GGA-PBE gives TiMn2P12 (C2/c) a cell volume V of 896.4 Å³ and a number of atoms in the cell of 60.
DFT-LDA predicts that La3YSe4 (No. 221) has a cell volume (Z = 1) of 206.4 Å³ and a volume per atom of 25.80 Å³.
GGA-PBE gives CSiO4 (Cmmm) a unit cell volume of 99.12 Å³ and a number of formula units Z of 2.
PBE+D3(BJ) predicts that skippenite (Bi2Se2Te) has a volume of the conventional unit cell (hexagonal axes, 15 atoms) of 447.0 Å³ and a volume per atom of 29.80 Å³.
r2SCAN meta-GGA predicts that K2MgCl3F (No. 71) has a cell volume V of 321.6 Å³ and a number of atoms in the cell of 14.
GGA-PBEsol gives Al5Ag (No. 51) a unit cell volume of 197.9 Å³ and a number of formula units Z of 2.
r2SCAN+rVV10 gives TlScSe2 (No. 166) a unit-cell volume (hexagonal axes) of 308.4 Å³ and a number of atoms in the cell of 12.
GGA-PBEsol predicts that KGaSiS4 (C2) has a volume of the unit cell of 1068 Å³ and a number of atoms in the cell of 42.